First-principles data

Crystal	Symmetry	Functional	Remark	Result
antiperovskite manganese nickel nitride	-	DFT (r2SCAN)	-	magnetic moment 0.00 μB per formula unit
CoCu<sub>2</sub>	Fm-3m	DFT (PBE)	another spin order may be lower	magnetic moment 1.73 μB per formula unit
SrMnO<sub>4</sub>(NO<sub>3</sub>)	R3m	r²SCAN+rVV10	-	magnetic moment 0.00 μB per formula unit
TiTa<sub>8</sub>AlC<sub>6</sub>	P-6m2	DFT-LDA	-	total magnetic moment per formula unit 0.00 μB
Hf<sub>2</sub>ZrN<sub>2</sub>	R-3m	DFT-LDA	-	magnetic moment 0.00 μB/formula unit
CdMnIrO<sub>6</sub>	P-31c	DFT (r2SCAN)	-	net moment per formula unit 0.00 μB
Co2Ru5	C2/m	DFT (r2SCAN)	the magnetic order is undecided	magnetic moment 3.93 μB per formula unit
FePdNi	P-6m2	AM05	another spin order may be lower	net moment 3.82 μB/formula unit
Li<sub>2</sub>CaP<sub>2</sub>	I4/mmm	LAK	-	net moment m per formula unit 0.00 Bohr magnetons
Ag5Pt4Ni	Pmmm	DFT (PBEsol)	-	magnetic moment per formula unit 0.36 μB
Y<sub>2</sub>MnFe<sub>3</sub>Ge<sub>4</sub>	C222	DFT (PBEsol)	another spin order may be lower	magnetic moment 4.74 μB per formula unit
MnFe<sub>2</sub>In<sub>3</sub>	P4/mmm	DFT (r2SCAN)	not the ground state; doubtful: it relaxed to a cell whose proportions differ from the given one's by over 8%	total magnetic moment per formula unit 9.00 μB
cesium tetraiodoaluminate	P6<sub>2</sub>22	DFT (PBE)	-	net magnetic moment 0.00 μB per formula unit
Mn<sub>2</sub>CoSi	F-43m	rSCAN	-	total magnetic moment per formula unit 8.32 μB
L12 Ni3Mn	Pm-3m	AM05	-	magnetic moment 4.52 μB/formula unit
TiCu<sub>3</sub>	Pm-3m	MS1	-	magnetic moment per formula unit 1.59 μB